crystal & space group & case & method & remark & substitution energy [eV] \\
\hline
ordered Cs$_{1.5}$Rb$_{0.5}$HgSn & Pm & substitutional Ba on the Rb site (BaRb), 1 out of 4 & MACE-MPA-0 (machine-learned potential) & doubtful: it relaxed to a cell whose proportions differ from the given one's by over 8% & -0.35 \\
ordered Sn$_{0.25}$Ge$_{0.25}$Si$_{0.5}$O$_2$ & P2/m & substitutional Ga on the Sn site (GaSn), 1 out of 4 & SevenNet-0 (machine-learned potential) & - & -0.11 \\
Ba2PtPdGa6 & R-3m & Al substituting for Ga, 1 in 18 & HSE & - & -0.08 \\
Ca$_2$IrSn$_8$ & P4/mmm & substitutional Y on the Ca site (YCa), 1 out of 8 & MACE-MPA-0 (machine-learned potential) & - & -0.16 \\
YScB$_4$ & P6/mmm & substitutional Ca on the Y site (CaY), 1 out of 9 & r²SCAN+rVV10 & - & 1.33 \\
Ni$_5$GeSi & P4/mmm & substitutional Sn on the Ge site (SnGe), 1 out of 4 & GGA-PBEsol & - & 0.48 \\
YbCdGe & P31m & substitutional Hg on the Cd site (HgCd), 1 out of 9 & r²SCAN & - & 0.12 \\
D88 Ti$_5$Si$_3$ & - & substitutional Cu on the Ti site (CuTi) (15-fold site), 1 out of 20 & HSE & doubtful: it includes the strain energy of another functional's geometry & 2.09 \\